Calculated properties

Task: estimate the HSE06 result for Ti on Mo's site next to interstitial H in 2H-MoS2 (space group P63/mmc).
Answer: pair binding energy (neutral defects, positive = bound) 1.48 eV

Task: estimate the HISS result for Ni3Pb (space group Pm-3m).
Answer: lowest optical phonon frequency at Γ (imaginary shown as negative) 119.7 cm-1

Q: What does r2SCAN give for Sr2Pd4Zn3Ge (space group P-4m2)?
A: The Vzz(Sr) is 0.63 ×10²¹ V/m², the Sr quadrupolar asymmetry parameter ηQ is 0.35, the abs(CQ) for Sr is 4.64 MHz, the max. NQR freq. (Sr) is 0.766 MHz, the Vzz(Ge) is -1.95 ×10²¹ V/m² and the Ge quadrupolar asymmetry parameter ηQ is 0.00.

Q: What does r2SCAN+rVV10 give for Ba2AgAu3Sb4 (space group P-4m2)?
A: The mean Bader basin volume V_Bader of Ba is 27.1 Å3, the mean Bader basin volume V_Bader of Ag is 21.7 Å3, the mean Bader basin volume V_Bader of Au is 26.4 Å3 and the mean Bader basin volume V_Bader of Sb is 27.4 Å3.

Task: estimate the r2SCAN+rVV10 result for La3GeC (space group Pm-3m).
Answer: compression modulus 67 GPa

Task: estimate the r2SCAN result for a (110)-oriented surface of LaCu7O12 (space group Im-3) (terminated by 2 O over O, from the bulk band edges).
Answer: conduction band minimum below the vacuum level 6.06 eV

Q: What does r2SCAN+U give for a (100)-oriented surface of Ti15TaO32 (space group P-4m2) (terminated by Ti4O8 over Ti3TaO8)?
A: The work function Φ is 3.94 eV.

Q: What does r2SCAN give for Cd2ZnS3 (space group Imm2)?
A: The magnetic moment is 0.00 μB/atom.

Q: What does r2SCAN give for Sr3Pt2Sn4 (space group C2/m)?
A: The plasma frequency ωp is 2.75 eV, the rms band velocity at the Fermi level is 4.21 ×10⁵ m/s, the ρλ is 29.7 ×10⁻¹⁶ Ω m², the lowest plasma frequency ωp is 2.30 eV, the largest principal plasma frequency is 3.18 eV and the ρλ product along the best axis is 23.8 ×10⁻¹⁶ Ω m².

Task: estimate the r2SCAN+rVV10 result for CuGeF4 (space group C2/c) (at 3 GPa).
Answer: V/N 12.3 Å^3/atom

Task: estimate the PBEsol result for MgZrZn6 (space group P4/mmm) (remark: without LO-TO splitting).
Answer: ω_max(Γ) 260 cm-1

Task: estimate the r2SCAN result for alpha-WB.
Answer: Vzz(W) -4.22 ×10²¹ V/m², W quadrupolar asymmetry parameter ηQ 0.47, Vzz(B) -0.36 ×10²¹ V/m², B quadrupolar asymmetry parameter ηQ 0.05, abs(CQ) for B 0.354 MHz and max. NQR freq. (B) 0.177 MHz